Calculated properties

Within r2SCAN+rVV10 with HSE06 band edges, the In2O3 (100)/trigonal SiO2 (01-11) heterojunction is found to have a valence offset (film less substrate) of 2.57 eV and a conduction offset (film less substrate) of -2.69 eV.
Within r2SCAN+rVV10 with HSE06 band edges, the RuSb2 (010)/MoSe2 (0001) heterojunction is found to have a valence offset (film less substrate) of -0.0340 eV and a conduction offset (film less substrate) of -0.914 eV.
Within r2SCAN+rVV10 with HSE06 band edges, the La2Si2O7 (011)/BaSrTi2O6 (100) [perovskite (110)] heterojunction is found to have a valence offset (film less substrate) of -0.350 eV and a conduction offset (film less substrate) of 3.29 eV.
Within r2SCAN+rVV10 with HSE06 band edges, the Cu2ZnGeS4 (001)/SnO (001) heterojunction is found to have a valence offset (film less substrate) of -0.368 eV and a conduction offset (film less substrate) of 1.05 eV.
the Ca2ZnN2 (001)/YN (100) heterojunction was studied in r2SCAN+rVV10 with HSE06 band edges, where its valence offset (film less substrate) equals -0.0311 eV and its conduction offset (film less substrate) equals 0.503 eV.
the TiO2 (100) [P4_2/mnm]/Sr2Sn (001) heterojunction was studied in r2SCAN+rVV10 with HSE06 band edges, where its valence offset (film less substrate) equals -2.99 eV and its conduction offset (film less substrate) equals -0.143 eV.
the perovskite CaSnO3 (100)/La2Zr2O7 (110) heterojunction was studied in r2SCAN+rVV10 with HSE06 band edges, where its valence offset (film less substrate) equals -0.70 eV and its conduction offset (film less substrate) equals -2.04 eV.
Within r2SCAN+rVV10 with HSE06 band edges, the CdSnP2 (110)/hexagonal MoS2 (0001) heterojunction is found to have a valence offset (film less substrate) of 0.07 eV and a conduction offset (film less substrate) of -0.17 eV.
Within r2SCAN+rVV10 with HSE06 band edges, the Ba2ZrO4 (001)/CuGaO2 (01-12) heterojunction is found to have a valence offset (film less substrate) of -1.33 eV and a conduction offset (film less substrate) of 0.84 eV.
the Cu2CdSiTe4 (110)/Al4CO4 (010) heterojunction was studied in r2SCAN+rVV10 with HSE06 band edges, where its valence offset (film less substrate) equals 2.95 eV and its conduction offset (film less substrate) equals -1.12 eV.
Within r2SCAN+rVV10 with HSE06 band edges, R-3m Ge4As2Te7(0001) on P63/m Ca5P3O12F(11-20) is found to have a valence offset (film less substrate) of 3.04 eV and a conduction offset (film less substrate) of -4.34 eV.
Within r2SCAN+rVV10 with HSE06 band edges, P3121 Te(10-10) on Fd-3m La2Hf2O7(110) is found to have a valence offset (film less substrate) of 2.04 eV and a conduction offset (film less substrate) of -3.46 eV.
the InGaP2 (100) [zincblende (110)]/NaBr (100) heterojunction was studied in r2SCAN+rVV10 with HSE06 band edges, where its valence offset (film less substrate) equals 1.91 eV and its conduction offset (film less substrate) equals -1.65 eV.
Within r2SCAN+rVV10 with HSE06 band edges, the Ba2ZnAs2 (010)/SnO2 (110) heterojunction is found to have a valence offset (film less substrate) of 3.52 eV and a conduction offset (film less substrate) of 1.79 eV.
the Sb2Se3 (100)/Sr2TiO4 (001) heterojunction was studied in r2SCAN+rVV10 with HSE06 band edges, where its valence offset (film less substrate) equals -0.0550 eV and its conduction offset (film less substrate) equals -2.25 eV.
Within r2SCAN+rVV10 with HSE06 band edges, the CaO (100)/Ca2SiO4 (100) heterojunction is found to have a valence offset (film less substrate) of 0.998 eV and a conduction offset (film less substrate) of 0.380 eV.
Within r2SCAN+rVV10 with HSE06 band edges, the CaSe (100)/BaMg2Bi2 (0001) heterojunction, lattice match 2 is found to have a valence offset (film less substrate) of -2.17 eV and a conduction offset (film less substrate) of 0.105 eV.
Within r2SCAN+rVV10 with HSE06 band edges, the Ba2HfS4 (001)/K3As (0001) heterojunction is found to have a valence offset (film less substrate) of -1.63 eV and a conduction offset (film less substrate) of -0.73 eV.
Within r2SCAN+rVV10 with HSE06 band edges, the ZnSnF6 (01-12)/AgCoO2 (0001) heterojunction is found to have a valence offset (film less substrate) of -4.55 eV and a conduction offset (film less substrate) of -1.02 eV.
R-3c Al2O3(01-12) on R-3m MgCN2(01-12) was studied in r2SCAN+rVV10 with HSE06 band edges, where its valence offset (film less substrate) equals -1.09 eV and its conduction offset (film less substrate) equals 2.08 eV.
Pnma YScO3(100) on F-43m SiC(110) was studied in r2SCAN+rVV10 with HSE06 band edges, where its valence offset (film less substrate) equals -2.86 eV and its conduction offset (film less substrate) equals 1.22 eV.
Within r2SCAN+rVV10 with HSE06 band edges, the Ba4Sb2O (001)/BeS (100) heterojunction is found to have a valence offset (film less substrate) of 3.30 eV and a conduction offset (film less substrate) of 0.177 eV.
Within r2SCAN+rVV10 with HSE06 band edges, the GeSe (100)/rhombohedral Al2O3 (01-12) heterojunction is found to have a valence offset (film less substrate) of 3.43 eV and a conduction offset (film less substrate) of -3.43 eV.
the PbSe (110)/GaSb (110) heterojunction was studied in r2SCAN+rVV10 with HSE06 band edges, where its valence offset (film less substrate) equals -0.621 eV and its conduction offset (film less substrate) equals -0.925 eV.
P-3m1 TiS2(0001) on R-3 CrCl3(0001) was studied in r2SCAN+rVV10 with HSE06 band edges, where its valence offset (film less substrate) equals 2.16 eV and its conduction offset (film less substrate) equals -1.13 eV.
Within r2SCAN+rVV10 with HSE06 band edges, the CaO2 (001)/Ca2SiO4 (100) heterojunction is found to have a valence offset (film less substrate) of 0.42 eV.
Within r2SCAN+rVV10 with HSE06 band edges, the Mg3Sb2 (0001)/Bi2TeO6 (010) heterojunction is found to have a valence offset (film less substrate) of 2.27 eV and a conduction offset (film less substrate) of -0.18 eV.
Within r2SCAN+rVV10 with HSE06 band edges, the SrF2 (110)/AgCoO2 (10-10) heterojunction is found to have a valence offset (film less substrate) of -2.78 eV and a conduction offset (film less substrate) of 3.50 eV.
the SiO2 (101) [P4_12_12]/Se (10-10) heterojunction was studied in r2SCAN+rVV10 with HSE06 band edges, where its valence offset (film less substrate) equals -4.13 eV and its conduction offset (film less substrate) equals 1.85 eV.
the MgF2 (110)/Ba2ZnBi2 (110) heterojunction was studied in r2SCAN+rVV10 with HSE06 band edges, where its valence offset (film less substrate) equals -8.36 eV and its conduction offset (film less substrate) equals 1.24 eV.
the Li3TaO4 (010)/BaSnO3 (100) heterojunction, lattice match 2 was studied in r2SCAN+rVV10 with HSE06 band edges, where its valence offset (film less substrate) equals -0.434 eV and its conduction offset (film less substrate) equals 3.14 eV.
Within r2SCAN+rVV10 with HSE06 band edges, Fm-3m CaF2(110) on Pnnm CaBr2(110) is found to have a valence offset (film less substrate) of -0.856 eV and a conduction offset (film less substrate) of 2.75 eV.